DFT-r2SCAN predicts that AlIn8 (I4/mmm, No. 139) has a unit cell volume (18 atoms) of 454.9 Å³. DFT-r2SCAN gives Rh3Nb2Mn (P4/mmm, No. 123) (remark: not the ground state) a cell volume V of 91.04 Å³ and a number of atoms in the cell of 6. PET-OMat-S (machine-learned potential) predicts that NiGe (Pm-3m) has a unit cell volume (Z = 1) of 26.23 Å³. DFT-PBEsol gives Bi2Al2CdZr11Sr2 (I4/mmm, No. 139) a unit cell volume of 846.7 Å³ and a number of formula units Z of 2. DFT-r2SCAN predicts that ZrSiS (P4/nmm, No. 129) has a cell volume V of 102.6 Å³ and a number of atoms in the cell of 6. rigid-ion Morse (force field) predicts that TiSi2O6 (C2, No. 5) has a volume of the unit cell (Z = 2) of 258.5 Å³. DFT (LDA) gives BaSrHf2O6 (P4/mmm) a unit-cell volume (10 atoms) of 137.3 Å³. r2SCAN+rVV10 predicts that RbN4Cl (P-4m2, No. 115) has a cell volume of 165.4 Å³ and a number of atoms in the cell of 6. PET-MAD-S 1.6 (machine-learned potential) predicts that W2Al3 (P4/m) has a volume of the unit cell (10 atoms) of 150.7 Å³. r2SCAN+rVV10 gives B2 TlY a cell volume V of 53.49 Å³, a number of formula units Z of 1 and a volume per atom of 26.74 Å³. r2SCAN+U gives VCrBO7 (P1, No. 1) a cell volume of 162.0 Å³, a number of atoms in the cell of 10 and a volume per atom of 16.20 Å³. DFT (LDA) gives Mo3Ti2HfN6 (P3m1, No. 156) a unit cell volume of 118.2 Å³ and a number of formula units Z of 1. PET-OMat-S (machine-learned potential) predicts that CoAgCu2Al6 (P3m1) has a unit cell volume of 152.1 Å³ and a number of atoms in the cell of 10. r2SCAN+rVV10 predicts that SnTiSe3 (Pnma, No. 62) has a cell volume (Z = 4) of 491.8 Å³. DFT-r2SCAN predicts that NdNi2SnSb (P4/nmm) has a unit cell volume (10 atoms) of 195.5 Å³ and a volume per atom of 19.55 Å³. PET-OMat-S (machine-learned potential) gives Ga4Co2Mn (P4/mmm, No. 123) a unit-cell volume of 95.47 Å³ and a number of formula units Z of 1. DFT-r2SCAN predicts that K3Sb7 (P63mc) has a volume of the conventional unit cell (20 atoms) of 1074 Å³. vdW-DF3-opt2 predicts that rhombohedral TiF3 (R-3c) has a volume of the unit cell (hexagonal axes) of 360.5 Å³ and a number of formula units Z of 6. DFT-r2SCAN gives InKSe2 (I-42d, No. 122) a unit-cell volume (Z = 4) of 523.8 Å³. LAK gives wolframite TaInO4 (P2/c, No. 13) a cell volume of 148.9 Å³ and a number of formula units Z of 2. PET-OMat-S (machine-learned potential) gives CdPd2 (P-1, No. 2) a cell volume of 100.7 Å³ and a number of formula units Z of 2. DFT-PBEsol gives Li3F2Cl (P-3m1) a unit cell volume of 64.37 Å³ and a number of formula units Z of 1. PBEsol+D3 predicts that Ga2SeS (P-6m2) has a unit cell volume of 178.9 Å³, a number of formula units Z of 2 and a volume per atom of 22.36 Å³. DFT-PBE gives CrB-type NiB a cell volume V of 64.72 Å³ and a number of atoms in the cell of 8.